Calculated properties

## monoclinic Pb2SnO3 [P21/m]
rev-vdW-DF2 results
unit cell volume (12 atoms): 235.9 Å³
volume per atom: 19.65 Å³

## B6Sb5P [P31m]
PBEsol results
volume of the unit cell (Z = 1): 198.6 Å³